Simulation summary

| Formula | Space group | Functional | Result |
|---|---|---|---|
| Ga2ZrSe4 | R3m, rhombohedral | HSE | unit cell volume (hexagonal axes, 21 atoms) 586.7 Å³; volume per atom 27.94 Å³ |
| Mn3Fe4Co2Ni | Pmmm, orthorhombic | MEAM (force field) | unit cell volume (10 atoms) 117.3 Å³; volume per atom 11.73 Å³ |